Computed values

compound  symmetry  theory  relative energy vs. the Pma2 polymorph [meV/atom]
CuBiO2  P2_1/m  r2SCAN+rVV10  -231.0